BaTh2PN5 [I4/mcm]
functional: G0W0 with the Bethe-Salpeter equation (from r2SCAN)
computed G0W0+BSE optical gap: 2.29 eV
lowest direct excitonic transition energy from G₀W₀ and the Bethe–Salpeter equation: 2.36 eV
computed exciton binding energy included in the optical gap: 0.16 eV

Mg2Na3PBr4 [R-3m]
functional: G0W0 with the Bethe-Salpeter equation (from r2SCAN)
remark: estimated for the indirect exciton, with the direct one at 3.87 eV
computed G0W0+BSE optical gap: 3.72 eV